First-principles data

HSE06 + SOC run on Li4SnS4 in Pnma, holes finished: (S²σ/τ)_max at T = 300 K = 7.9 ×10¹⁰ W/(m K² s), (S²σ/τ)_max at T = 600 K = 19 ×10¹⁰ W/(m K² s), (S²σ/τ)_max at T = 900 K = 26 ×10¹⁰ W/(m K² s)